First-principles data

Crystal	Symmetry	Functional	Remark	Result
InBiS2	P2/c	PET-MAD-S 1.6 (machine-learned potential)	-	cell volume (8 atoms) 202.8 Å³
YCuO3	Pm-3m	DFT-LDA	-	volume of the conventional unit cell (5 atoms) 50.49 Å³
Fe2Ni5Zn	I4/mmm	GGA-PBEsol	-	volume of the unit cell 173.2 Å³; number of formula units Z 2
C18H12Cl4	P-1	HSE06+D3(BJ)	doubtful: the cell isn't fully relaxed	conventional cell volume 402.8 Å³; number of atoms in the cell 34; volume per atom 11.85 Å³
silicon monosulfide (SiS)	Cmc21	rev-vdW-DF2	-	cell volume V 176.7 Å³; number of atoms in the cell 8; volume per atom 22.09 Å³
Fe3RhPd2	Cmmm	MACE-MPA-0 (machine-learned potential)	-	cell volume (Z = 2) 166.8 Å³
niobium trialuminide (NbAl3)	Pm-3m	vdW-DF3-opt1	-	unit cell volume 63.43 Å³; number of atoms in the cell 4
Hg2PCl	P3m1	PBE+D3(BJ)	-	unit cell volume 113.7 Å³; number of formula units Z 1; volume per atom 28.43 Å³
Cd5ZnTe4Se2	Cm	HSE06 hybrid DFT	-	cell volume V (24 atoms) 769.3 Å³; volume per atom 32.06 Å³
MgIrP	P21/c	PET-MAD-S 1.6 (machine-learned potential)	-	unit cell volume 183.7 Å³; number of formula units Z 4; volume per atom 15.31 Å³
LiAuSe	Cmcm	HSE06 hybrid DFT	-	conventional cell volume 301.7 Å³; number of atoms in the cell 12
6H-silicon carbide	-	PET-OMat-S (machine-learned potential)	-	unit cell volume 125.8 Å³; number of formula units Z 6
Mg4Cd3Se2S5	I-4m2	r2SCAN meta-GGA	-	unit cell volume (Z = 2) 689.6 Å³
CsGdRu4Si4	P4/mmm	r2SCAN meta-GGA	-	volume of the conventional unit cell (10 atoms) 208.4 Å³
orthorhombic calcium zirconium oxide	Pnma	r2SCAN+D3(BJ)-ATM	-	volume of the conventional unit cell 256.2 Å³; number of formula units Z 4
TlLaZrO4	P4/nmm	r2SCAN+rVV10	-	volume of the unit cell (Z = 2) 223.4 Å³; volume per atom 15.96 Å³